First-principles data

r²SCAN with HSE06 band edges gives a nitrogen-on-indium antisite (N(In)) in GaInN₂ (Pmc2₁) a transition level above valence band (+2/0) of 0.83 eV and a transition level below conduction band (+2/0) of 0.76 eV. r²SCAN+U gives Li₂VO₉S₂ (I4cm) a mean phonon frequency (Li) of 388 cm-1, a mean phonon frequency (V) of 335 cm-1, a mean phonon frequency (S) of 691 cm-1 and a mean phonon frequency (O) of 509 cm-1. HSE06 gives the (101) BeZnTe₂ surface (I4̄2d) (terminated by a half layer of Zn over Te, from the bulk band edges) a surface ionization energy of 5.61 eV. r²SCAN shifted to the HSE06 gap + spin-orbit coupling gives PbMgRbCs (P2₁/m) a calculated onset above band gap of 0.36 eV, an onset of direct absorption at 10 per μm of 1.19 eV, a direct absorption at 589 nm of 56 per μm and an efficiency of an ideal solar cell 0.5 μm thick by direct absorption of 1.4 %.